DFT results

crystal	symmetry	method	remark	result
RhZnScO4	Imma, orthorhombic	vdW-DF2	-	ΔHf -2.29 eV atom⁻¹
Sn4Rh2Ni	C2/m, monoclinic	DFT (r2SCAN)	-	n(Sn 5p) per atom summed over filled states 2.5; EF-referenced center of mass of the occupied Sn 5p partial DOS -3.18 eV
CuPdRhMg3Y3	P-6, hexagonal	DFT (r2SCAN)	-	ΔHf -0.53 eV atom⁻¹
P6/mmm YGa2(10-11) on P63/mmc K3Bi(10-10)	-	r2SCAN+rVV10 with HSE06 band edges	this method failed a lab check: a barrier's change between two metals on one substrate	barrier height ΦBn -0.127 eV